Computed values

CdGaIBr4 [C2/m, No. 12]; r2SCAN+rVV10; volume of the conventional unit cell 1120 Å³; number of formula units Z 4; volume per atom 40.00 Å³
SnAs3 [Pmm2, No. 25]; hybrid DFT (HSE06); conventional cell volume (Z = 1) 91.41 Å³; volume per atom 22.85 Å³
KAsTe2 [R3m, No. 160]; DFT-PBEsol; volume of the unit cell (hexagonal axes) 375.9 Å³; number of atoms in the cell 12
Pd2Ni3 [C2/m, No. 12]; PET-OMat-S (machine-learned potential); unit cell volume 127.2 Å³; number of atoms in the cell 10; volume per atom 12.72 Å³
Ta2Te3 [C2/m, No. 12]; optB86b-vdW; volume of the unit cell (20 atoms) 524.0 Å³
C7Cl5N [Pc]; r2SCAN+rVV10; cell volume V (26 atoms) 462.2 Å³; volume per atom 17.78 Å³
Ba3Zr2TiO9 [P4/mmm, No. 123]; MACE-MPA-0 (machine-learned potential); cell volume V 220.4 Å³; number of atoms in the cell 15
Y12Ga7 [Im-3, No. 204]; DFT (r2SCAN); cell volume (38 atoms) 1018 Å³
ordered Hf0.25Ti0.25Zr0.5O2 [P1, No. 1]; PET-MAD-S 1.6 (machine-learned potential); unit cell volume (12 atoms) 136.8 Å³
K3TaNb2O9 [Cm, No. 8]; MACE-MPA-0 (machine-learned potential); cell volume (Z = 2) 405.3 Å³
W2Ta2SeSTe6 [Pm, No. 6]; MACE-MPA-0 (machine-learned potential); conventional cell volume 320.4 Å³; number of formula units Z 1
TlFeGeO4 [P213]; PBE+U; unit cell volume (28 atoms) 543.2 Å³
AuSbW2O8 [P2, No. 3]; MACE-MPA-0 (machine-learned potential); volume of the conventional unit cell 172.5 Å³; number of atoms in the cell 12
Cu6Ga [R-3m, No. 166]; PET-OMAD-S (machine-learned potential); volume of the unit cell (hexagonal axes) 247.2 Å³; number of formula units Z 3; volume per atom 11.77 Å³
Tl2ZnF4 [I4/mmm, No. 139]; r2SCAN+rVV10; volume of the unit cell 228.5 Å³; number of atoms in the cell 14
Cu [Fm-3m]; DFT-PBEsol; volume of the unit cell (4 atoms) 45.55 Å³